DFT results

HSE06 gives BiScO4 (Cmmm) a calculated band gap of 1.75 eV.

DD-r²SCANH predicts that CsHI2 (C2/c) has a calculated band gap of 6.36 eV.

r²SCAN gives ordered Hf1.5Zr0.5N (P-3m1) a calculated band gap of 0.00 eV.

HSE06 predicts that SnIn2SrBr6 (R3) has a calculated band gap of 3.31 eV.